## Cr2Mo2Te5 (P-1)
PET-OMat, harmonic, on a structure that the potential relaxed and DFT didn't results
upper-to-lower edge frequency ratio of the lowest phonon band gap (machine-learning potential, 1 if no gap): 1.03
vibrational zero-point energy calculated with a machine learning force field: 25.2 meV per atom
MLIP vibrational entropy S_vib at 298 K: 350.1 J/(mol K)